DFT results

mBEEF gives Sn substituting for Al in BaAlBO3F2 (P-62c) (1 in 6) a net spin moment of the cell of 1 μB and a largest spin moment on one atom of 0.382 μB.